RuFeCrSi in F-43m by r2SCAN with spin–orbit coupling => magnetocrystalline anisotropy coefficient -0.54 MJ/m³, MAE -0.080 meV per magnetic atom
CrHf6As2 in P-62m by r2SCAN with spin–orbit coupling => magnetocrystalline anisotropy coefficient 0.30 MJ/m³, MAE 0.32 meV per magnetic atom
Mn2HgCs3Cl9 in R-3m by r2SCAN with spin–orbit coupling => magnetocrystalline anisotropy coefficient 0.017 MJ/m³, MAE 0.022 meV per magnetic atom
MnTeSe4 in P2/m by r2SCAN with spin–orbit coupling => magnetocrystalline anisotropy coefficient 0.56 MJ/m³, MAE 0.50 meV per magnetic atom, anisotropy field 5.8 T, magnetic hardness parameter √(K/(μ₀M_s²)) 3.44, theoretical maximum energy product 12 kJ/m³, μ₀M_spin 0.24 T
Mn2CdTl3Cl9 in P-3m1 by r2SCAN with spin–orbit coupling => magnetocrystalline anisotropy coefficient -0.0090 MJ/m³, MAE -0.011 meV per magnetic atom
GaCo6Fe5 in Immm by r2SCAN with spin–orbit coupling => magnetocrystalline anisotropy coefficient 0.15 MJ/m³, MAE 0.012 meV per magnetic atom, anisotropy field 0.18 T, magnetic hardness parameter √(K/(μ₀M_s²)) 0.21, theoretical maximum energy product 271 kJ/m³, μ₀M_spin 2.10 T
Mn4MgO8 in R-3m by r2SCAN with spin–orbit coupling => magnetocrystalline anisotropy coefficient 0.12 MJ/m³, MAE 0.028 meV per magnetic atom, μ₀M_spin 0.31 T
Pd9FeTe2 in P4/mmm by r2SCAN with spin–orbit coupling => magnetocrystalline anisotropy coefficient -0.29 MJ/m³, MAE -0.34 meV per magnetic atom